Calculated properties

- tetragonal TaNaLi2S4 in P-42m, No. 111, +4.5% biaxial strain in (001), no Poisson relaxation: r²SCAN strain energy 10.99 meV/atom, mean in-plane normal stress in the tension-positive convention 1.117 GPa
- cryolite-type ScNa3Cl6: r²SCAN average Na Bader charge 0.89 e, average Sc Bader charge 2.03 e, average Cl Bader charge -0.79 e
- cubic AuPdCa2 in Fm-3m, No. 225: r²SCAN formation energy per atom -0.8 eV per atom
- CaPtSi in Pnma, (001) surface, ending in Ca over Pt: r²SCAN electron work function 2.1 eV
- tetragonal Al2ZnCdLa in I-4m2, No. 119: r²SCAN volume per atom 22 Å³/atom
- rhombohedral Os3CeTl2O12 in R-3m, No. 166: r²SCAN formation energy per atom -1.4 eV per atom
- Chevrel-phase Mo6YS8: r²SCAN second-order elastic constant C11 131 GPa, second-order elastic constant C12 54.3 GPa, second-order elastic constant C13 70.5 GPa, second-order elastic constant C33 249 GPa, second-order elastic constant C44 56.6 GPa, second-order elastic constant C14 18.0 GPa
- monoclinic Mo2La2C3 in P21/c, No. 14: r²SCAN DOS at the Fermi level 0.41 per eV per atom